Simulation summary

Formula & Symmetry & Theory & Volume of the unit cell [Å³] & Number of atoms in the cell & Volume per atom [Å³] \\
\hline
MoSb3Ti & No. 116 & r²SCAN & 421.6 & 20 & 21.08 \\